First-principles data

When trigonal actinium platinum iodide AcPtI (space group P$\bar{3}$m1, no. 164) is calculated with r²SCAN+rVV10, the modulus of elasticity in shear is 10.6 GPa, the modulus of elasticity is 28.4 GPa, the Poisson's ratio is 0.34, the density is 8.73 g cm⁻³, the hydrostatic bulk modulus is 26.5 GPa and the universal anisotropy index (5G_V/G$_{R}$ + K$_{V}$/K$_{R}$ − 6) is 1.7.
When orthorhombic calcium tungsten boride CaWB$_{4}$ (space group Pbam, no. 55) is calculated with DFT-r2SCAN, the reflectance at a wavelength of 450 nm is 45 %, the reflectance at a wavelength of 550 nm is 45 %, the reflectance at a wavelength of 633 nm is 45 % and the reflectance at a wavelength of 650 nm is 45 %.